SrSnTeO6 in P312, #149 / vdW-DF2 / unit cell volume (9 atoms): 141.1 Å³